bismuth sulfate (space group R-3) by DFT (r2SCAN) → calculated SOC-corrected minimum direct gap 3.77 eV
TbMg (110)/BeSe (110) stack by r2SCAN+rVV10 with HSE06 band edges (remark: this method failed a lab check: a barrier's change between two metals on one substrate; 4f levels left out) → ΦBn 0.969 eV, ΦBp 2.37 eV
GaBr2I (space group P63/mmc) by HISS → calculated smallest direct gap 2.748 eV, hole effective mass mh* harmonically averaged over directions 1.103 m0
TlBi2 (space group P6/mmm) by DFT (PBEsol) → ω_log (with SOC) 4.1 meV, defect-free London length λL with spin-orbit effects included 50 nm, ξ_clean (incl. spin-orbit coupling) 76 nm, relative spread of the superconducting gap Δk across the Fermi surface with spin–orbit coupling (SOC) 29 %, λ⟨ω²⟩ with SOC 43 meV²
cubic aluminum arsenide, p-type conduction by r2SCAN + spin-orbit coupling → peak relaxation-time-normalized power factor at 300 K with S at least 100 μV K⁻¹ in absolute value 9.6 ×10¹⁰ W/(m K² s), peak relaxation-time-normalized power factor at 600 K with S at least 100 μV K⁻¹ in absolute value 39 ×10¹⁰ W/(m K² s)
BiNiTeO6 (space group P-31c) by r2SCAN+U → Fermi-level DOS including spin-orbit effects 0.21 per eV per atom
Ag2SO4 (001) grown on HfSe2 (0001) by r2SCAN+rVV10 → work of separation W_sep 0.349 J m⁻², dipole-induced potential shift at the interface 0.595 eV
Cd3Hg2Se5 (space group I-4m2) by Stillinger-Weber (force field) → frequency of the lowest Γ-point optical mode (negative values denote imaginary frequencies) 43.77 cm^-1
Cu2InAlS4 (space group I-4) by DFT (r2SCAN) → refractive index n⊥ for polarisation normal to c 2.634, nc 2.621
ZrSnSe4 (space group Cmc21), free-standing 2D crystal, 2 layers thick by HSE06+D3(BJ) → CBM depth below vacuum 3.98 eV
Hf3NbAl8 (space group R3m), (10-11) face, half a plane of Al termination above Hf, 3 Al, Hf, Al and Nb by DFT (r2SCAN) → vacuum work function 4.10 eV
Ti3InN (space group Cmmm) by DFT (r2SCAN) → bulk modulus B0 137 GPa
aragonite-type strontium carbonate, V_{O} defect, Wyckoff 8d, x = 0.09, y = 0.03, z = 0.82, optimal growth conditions for forming this defect by r2SCAN with HSE06 band edges → defect formation energy ΔHD,q (q = +2, EF = EV) -2.29 eV, defect formation energy ΔHD,q (q = +1, EF = EV) -0.80 eV, defect formation energy ΔHD,q (q = 0, EF = EV) 1.67 eV, defect formation energy ΔHD,q (q = -1, EF = EV) 7.28 eV, defect formation energy ΔHD,q (q = -2, EF = EV) 13.09 eV
BaCa2Ga2Ge2 (space group Immm) by DFT (r2SCAN) → Ga–Ge nearest-neighbor distance 2.54 Å, Ca–Ge nearest-neighbor distance 3.08 Å, Ba–Ga nearest-neighbor distance 3.43 Å
ZnBeSi2N4 (space group I-4), electron carriers by HSE06 + spin-orbit coupling → highest power factor normalised by the relaxation time at 300 K 3.0 ×10¹⁰ W/(m K² s), highest power factor normalised by the relaxation time at 600 K 12 ×10¹⁰ W/(m K² s), highest power factor normalised by the relaxation time at 900 K 28 ×10¹⁰ W/(m K² s)
Mo4CoRh (space group F-43m), on the lattice of Cr4CoRh by hybrid DFT (HSE06) → calculated VBM–CBM gap 0.00 eV
LiBeAs (space group P4/nmm) by GW (G₀W₀@r2SCAN) → calculated Eg^dir 2.36 eV, quasiparticle renormalization factor Z at the VBM 0.79, quasiparticle residue at the bottom of the conduction band 0.80, calculated electronic band gap Eg with SOC included 1.97 eV, calculated SOC-corrected minimum direct gap 2.26 eV
Ti3Ta2Ge3 (space group P63/mcm) by DFT (r2SCAN) → EFG Vzz (Ti) -3.65 ×10²¹ V/m², asymmetry parameter of the electric field gradient at Ti 0.06, Ti NQCC (absolute value) 21.8 MHz, frequency of the uppermost Ti NQR line 4.67 MHz, EFG Vzz (Ta) -16.2 ×10²¹ V/m², asymmetry parameter of the electric field gradient at Ta 0.00
Zn2V2O7 (110) on top of triclinic HfZrO4 (110) [baddeleyite (110)] by r2SCAN+rVV10 with HSE06 band edges → VBO (Zn2V2O7 relative to HfZrO4) -0.39 eV, CBO (Zn2V2O7 relative to HfZrO4) -2.31 eV
ilmenite-type lithium metaarsenate (space group R-3), electron carriers by HSE06 + spin-orbit coupling → thermoelectric power (TEP) at 900 K with doping of 1e+18 per cubic centimetre -560 μV K⁻¹, thermoelectric power (TEP) at 900 K with doping of 1e+19 per cubic centimetre -363 μV K⁻¹, thermoelectric power (TEP) at 900 K with doping of 1e+20 per cubic centimetre -178 μV K⁻¹
TiSn(BO3)2 (space group R-3) by hybrid DFT (HSE06) → calculated VBM–CBM gap 3.08 eV
Ca2LaAgF8 (space group I4/mmm) by DFT (r2SCAN) → √⟨u²⟩ per Cartesian component for Ag at 0 K 0.044 Å, √⟨u²⟩ per Cartesian component for Ca at 0 K 0.048 Å, √⟨u²⟩ per Cartesian component for La at 0 K 0.034 Å, √⟨u²⟩ per Cartesian component for F at 0 K 0.064 Å
P-4m2 InGaSb2(100) [zincblende (110)] on P42/mnm SnO2(110) by r2SCAN+rVV10 → work of separation W_sep 0.952 J m⁻², minimum distance across the interface d_min 1.93 Å, dipole-induced potential shift at the interface -1.44 eV
Rb2Ga2P2S9 (space group Pmn21) by DFT (r2SCAN) (remark: signs depend on the cell's orientation) → second harmonic generation (SHG) coefficient d33 9.17 pm/V, second harmonic generation (SHG) coefficient d31 -6.45 pm/V, second harmonic generation (SHG) coefficient d32 3.35 pm/V